Computed values

Q: What does DFT-r2SCAN give for TaRh intermetallic (space group P4/mmm, #123)?
A: The formation energy per atom is -0.5 eV/atom.

Task: estimate the DFT-r2SCAN result for MgZr4Rh5 (space group P4/mmm).
Answer: Re ε_r at 633 nm wavelength -2.1 and ε_2 at 633 nm 13

Task: estimate the r2SCAN+U result for magnesium nickel manganese oxide (Mg₇NiMn₆O₁₄) (space group R3̄, #148).
Answer: elastic shear modulus 97 GPa and Young's modulus E 244 GPa

Task: estimate the DFT-r2SCAN result for Na2GaF5 (space group Cmcm).
Answer: energy above the ground-state hull 32 meV atom⁻¹, energy of cohesion 4.15 eV/atom and mass density 3.06 g cm⁻³

Task: estimate the DFT-r2SCAN result for manganese gallium germanide (Mn₄Ga₃Ge) (space group P4/mmm, #123).
Answer: mass density 7.34 g cm⁻³, E_hull (compound itself excluded from the hull) 28 meV atom⁻¹, energy of cohesion 3.35 eV/atom and density of states at the Fermi energy 0.37 per eV per atom

Task: estimate the DFT-r2SCAN result for YbPt2Si2 (space group I4/mmm).
Answer: Re ε_r at 633 nm wavelength -7.7 and ε_2 at 633 nm 12

Task: estimate the DFT-r2SCAN result for BaCeO₆SrZr (space group P1̄, #2).
Answer: hole effective mass at 6° from the c axis 2.4 m0, effective mass of holes in a direction inclined at 11° to [11̄0] 3.5 m0 and effective mass of holes in a direction inclined at 9° to [110] 7.0 m0

Q: What does r2SCAN+rVV10 with HSE06 band edges give for an AgCl(100) [Fm3̄m]/CuScO₂(112̄0) [P6₃/mmc] stack?
A: The band offset VBM(AgCl) − VBM(CuScO₂) is -0.778 eV and the band offset CBM(AgCl) − CBM(CuScO₂) is -2.07 eV.

Task: estimate the DFT-r2SCAN result for Ba₈RhAu₃ intermetallic (space group C222, #21).
Answer: mean Ba Bader volume 47.8 Å³, mean Rh Bader volume 42.5 Å³ and mean Au Bader volume 50.7 Å³

Task: estimate the DFT-r2SCAN result for Ba₃PtIn₃ intermetallic (space group C2/m, #12).
Answer: nearest-neighbour Pt–In distance 2.79 Å, shortest In–In bond length 3.16 Å, nearest-neighbour Ba–Pt distance 3.34 Å and nearest-neighbour Ba–In distance 3.55 Å

Task: estimate the r2SCAN+rVV10 result for GeHgTe₄Zn (space group I4̄, #82) (temperature: 300).
Answer: κ_ph ∥ c (300 K, BTE, r2SCAN) 0.96 W/(m·K)

Q: What does DFT-PBEsol give for TaCo₆Ti₅ intermetallic (space group Cmmm, #65)?
A: The electronic density of states near the Fermi level (within about 0.4 eV) is 1.222 states/eV per atom, the spin polarisation in the vicinity of the Fermi level is 6.68 % and the maximum site-projected spin moment is 0.728 μ_B.